Simulation summary

r²SCAN with HSE06 band edges gives Gd$_{\mathrm{Cu}}$ in Cu$_2$AlBS$_4$ (#82) (direct coordinates 0 0.5 0.25, Wyckoff symbol 2c) a unpaired electrons outside 4f shells (charge +2) of 0.00, a unpaired electrons outside 4f shells (charge +1) of 1 and a unpaired electrons outside 4f shells (charge -1) of 1.